Computed values

According to r2SCAN, Zr6Ga2Al in P-62m has an E_hull of 59 meV per atom, an E_coh of 5.25 eV/atom, a N(EF) of 0.72 per eV per atom, an unrenormalized Sommerfeld coefficient γ0 of 15.21 mJ/(mol K²) and a density of 6.27 g/cm^3.
According to r2SCAN, TiV3S8 in P6_3mc has an E_hull of 83 meV per atom, an E_coh of 4.61 eV/atom, a N(EF) of 0.18 per eV per atom, an unrenormalized Sommerfeld coefficient γ0 of 5.3 mJ/(mol K²) and a density of 3.44 g/cm^3.
According to r2SCAN, Pr3Ni in Pnma has an E_hull of 0.0 meV per atom, a N(EF) of 0.93 per eV per atom, an unrenormalized Sommerfeld coefficient γ0 of 8.76 mJ/(mol K²), a density of 6.75 g/cm^3 and a net non-4f magnetic moment of 0.20 μB per formula unit.
According to r2SCAN, CaYS2 in R-3m has an E_hull of 18 meV per atom, an E_coh of 5.37 eV/atom, a N(EF) of 0.33 per eV per atom, an unrenormalized Sommerfeld coefficient γ0 of 3.16 mJ/(mol K²) and a density of 3.67 g/cm^3.
According to r2SCAN+rVV10, La2Y4Sb3N2 in I4/mmm has an E_hull of 85 meV per atom, an E_coh of 5.46 eV/atom, a N(EF) of 0.52 per eV per atom, an unrenormalized Sommerfeld coefficient γ0 of 13.4 mJ/(mol K²), a density of 6.08 g/cm^3 and a DFT+SOC formation energy of -1.483 eV/atom.
According to r2SCAN, Ba3Sn9Bi2 in Immm has an E_hull of 128 meV per atom, an E_coh of 3.20 eV/atom, a N(EF) of 0.44 per eV per atom, an unrenormalized Sommerfeld coefficient γ0 of 14.6 mJ/(mol K²), a density of 6.86 g/cm^3 and a DFT+SOC formation energy of -0.344 eV/atom.
At the r2SCAN level, Zr2CoGe in P2_1/m shows an E_hull of 63 meV per atom, an E_coh of 5.59 eV/atom, a N(EF) of 0.85 per eV per atom, an unrenormalized Sommerfeld coefficient γ0 of 7.96 mJ/(mol K²) and a density of 7.28 g/cm^3.
According to r2SCAN, NdOs4B4 in P4_2/n (remark: 4f levels left out) has an E_hull of 0.0 meV per atom, a N(EF) of 0.71 per eV per atom, an unrenormalized Sommerfeld coefficient γ0 of 15.03 mJ/(mol K²), a density of 13.7 g/cm^3 and a DFT+SOC formation energy of -0.421 eV/atom.
At the r2SCAN level, CoMnGaSe4 in P4_122 shows an E_hull of 67 meV per atom, an E_coh of 3.57 eV/atom, a N(EF) of 0.14 per eV per atom, an unrenormalized Sommerfeld coefficient γ0 of 2.38 mJ/(mol K²) and a density of 5.76 g/cm^3.
According to r2SCAN+rVV10, Nb2VSe2S4 in P3m1 has an E_hull of 68 meV per atom, an E_coh of 5.11 eV/atom, a N(EF) of 0.32 per eV per atom, an unrenormalized Sommerfeld coefficient γ0 of 6.75 mJ/(mol K²) and a density of 4.68 g/cm^3.
According to r2SCAN, Y3IrPt2Sn3 in P-62m has an E_hull of 0.0 meV per atom, an E_coh of 5.64 eV/atom, a N(EF) of 0.39 per eV per atom, an unrenormalized Sommerfeld coefficient γ0 of 8.28 mJ/(mol K²), a density of 10.36 g/cm^3 and a DFT+SOC formation energy of -1.115 eV/atom.
At the r2SCAN level, Mg2Ir3P in R-3m shows an E_hull of 24 meV per atom, an E_coh of 5.21 eV/atom, a N(EF) of 0.39 per eV per atom, an unrenormalized Sommerfeld coefficient γ0 of 5.58 mJ/(mol K²), a density of 11.96 g/cm^3 and a DFT+SOC formation energy of -0.500 eV/atom.
At the r2SCAN level, BaFeAl3 in Pm-3m shows an E_hull of 108 meV per atom, an E_coh of 3.66 eV/atom, a N(EF) of 0.31 per eV per atom, an unrenormalized Sommerfeld coefficient γ0 of 3.70 mJ/(mol K²) and a density of 4.31 g/cm^3.
At the r2SCAN level, Ba2Zn6Sn3 in P-62m shows an E_hull of 82 meV per atom, an E_coh of 2.40 eV/atom, a N(EF) of 0.24 per eV per atom, an unrenormalized Sommerfeld coefficient γ0 of 6.2 mJ/(mol K²), a density of 6.28 g/cm^3 and a DFT+SOC formation energy of -0.338 eV/atom.
According to r2SCAN, Mg2Ag5Ga2 in C2/c has an E_hull of 50 meV per atom, an E_coh of 2.67 eV/atom, a N(EF) of 0.27 per eV per atom, an unrenormalized Sommerfeld coefficient γ0 of 5.67 mJ/(mol K²) and a density of 7.51 g/cm^3.
According to r2SCAN, Mn2TaGe in I4/mmm has an E_hull of 171 meV per atom, an E_coh of 4.65 eV/atom, a N(EF) of 0.61 per eV per atom, an unrenormalized Sommerfeld coefficient γ0 of 5.76 mJ/(mol K²), a density of 10.08 g/cm^3 and a DFT+SOC formation energy of -0.080 eV/atom.
According to r2SCAN, Ba2AuSi3 in Fmmm has an E_hull of 0.0 meV per atom, an E_coh of 4.24 eV/atom, a N(EF) of 0.16 per eV per atom, an unrenormalized Sommerfeld coefficient γ0 of 2.22 mJ/(mol K²), a density of 5.87 g/cm^3 and a DFT+SOC formation energy of -0.669 eV/atom.
At the r2SCAN level, TiNiPdSn in F-43m shows an E_hull of 102 meV per atom, an E_coh of 4.65 eV/atom, a N(EF) of 0.58 per eV per atom, an unrenormalized Sommerfeld coefficient γ0 of 5.52 mJ/(mol K²), a density of 8.98 g/cm^3 and a DFT+SOC formation energy of -0.472 eV/atom.
At the r2SCAN level, CrCo2ZnC in P4/mmm shows an E_hull of 111 meV per atom, an E_coh of 4.33 eV/atom, a N(EF) of 0.69 per eV per atom, an unrenormalized Sommerfeld coefficient γ0 of 8.10 mJ/(mol K²) and a density of 7.52 g/cm^3.
According to r2SCAN, ScNi3C in Pm-3m has an E_hull of 89 meV per atom, an E_coh of 5.36 eV/atom, a N(EF) of 0.64 per eV per atom, an unrenormalized Sommerfeld coefficient γ0 of 7.55 mJ/(mol K²) and a density of 6.83 g/cm^3.
According to r2SCAN, YScIr4 in F-43m has an E_hull of 27 meV per atom, an E_coh of 6.94 eV/atom, a N(EF) of 0.59 per eV per atom, an unrenormalized Sommerfeld coefficient γ0 of 8.34 mJ/(mol K²), a density of 14.49 g/cm^3 and a DFT+SOC formation energy of -0.845 eV/atom.
According to r2SCAN, Rh2SnGe in P2_1/c has an E_hull of 0.0 meV per atom, an E_coh of 5.06 eV/atom, a N(EF) of 0.43 per eV per atom, an unrenormalized Sommerfeld coefficient γ0 of 4.04 mJ/(mol K²), a density of 9.80 g/cm^3 and a DFT+SOC formation energy of -0.549 eV/atom.
According to r2SCAN, Sr2Ga3Al4Si in P-4m2 has an E_hull of 57 meV per atom, an E_coh of 3.47 eV/atom, a N(EF) of 0.20 per eV per atom, an unrenormalized Sommerfeld coefficient γ0 of 4.8 mJ/(mol K²) and a density of 4.09 g/cm^3.
At the r2SCAN level, Sr2MgPt2In3 in Cm shows an E_hull of 7 meV per atom, an E_coh of 3.77 eV/atom, a N(EF) of 0.40 per eV per atom, an unrenormalized Sommerfeld coefficient γ0 of 7.52 mJ/(mol K²), a density of 7.90 g/cm^3 and a DFT+SOC formation energy of -0.768 eV/atom.
At the r2SCAN level, NbNi6Cu in P-6m2 shows an E_hull of 77 meV per atom, an E_coh of 4.84 eV/atom, a N(EF) of 0.64 per eV per atom, an unrenormalized Sommerfeld coefficient γ0 of 12.00 mJ/(mol K²) and a density of 9.28 g/cm^3.
At the r2SCAN level, Ta3Mo8 in C2/m shows an E_hull of 6 meV per atom, an E_coh of 6.41 eV/atom, a N(EF) of 0.47 per eV per atom, an unrenormalized Sommerfeld coefficient γ0 of 12.1 mJ/(mol K²), a density of 12.22 g/cm^3 and a DFT+SOC formation energy of -0.149 eV/atom.
At the r2SCAN+U level, AgNi2IrO6 in R3 shows an E_hull of 86 meV per atom, a N(EF) of 0.34 per eV per atom, an unrenormalized Sommerfeld coefficient γ0 of 8.1 mJ/(mol K²), a density of 7.86 g/cm^3 and a DFT+SOC formation energy of -0.831 eV/atom.
At the r2SCAN level, WFe4Ni15 in P4/mmm shows an E_hull of 26 meV per atom, an E_coh of 4.91 eV/atom, a N(EF) of 0.59 per eV per atom, an unrenormalized Sommerfeld coefficient γ0 of 27.6 mJ/(mol K²), a density of 9.70 g/cm^3 and a DFT+SOC formation energy of -0.090 eV/atom.
According to r2SCAN, Mn2PtAl in I-4m2 has an E_hull of 4 meV per atom, an E_coh of 4.56 eV/atom, a N(EF) of 0.44 per eV per atom, an unrenormalized Sommerfeld coefficient γ0 of 4.16 mJ/(mol K²), a density of 9.61 g/cm^3 and a DFT+SOC formation energy of -0.619 eV/atom.
At the r2SCAN level, Mg14FeZn in P-6m2 shows an E_hull of 88 meV per atom, an E_coh of 1.81 eV/atom, a N(EF) of 0.46 per eV per atom, an unrenormalized Sommerfeld coefficient γ0 of 17.1 mJ/(mol K²) and a density of 2.29 g/cm^3.
According to r2SCAN, Mg6IrAu5 in Cmmm has an E_hull of 20 meV per atom, an E_coh of 3.43 eV/atom, a N(EF) of 0.31 per eV per atom, an unrenormalized Sommerfeld coefficient γ0 of 8.9 mJ/(mol K²), a density of 10.79 g/cm^3 and a DFT+SOC formation energy of -0.557 eV/atom.
According to r2SCAN, SmAuAs2 in Cmce (remark: 4f levels left out) has an E_hull of 59 meV per atom, a N(EF) of 0.15 per eV per atom, an unrenormalized Sommerfeld coefficient γ0 of 1.36 mJ/(mol K²), a density of 9.75 g/cm^3 and a DFT+SOC formation energy of -0.861 eV/atom.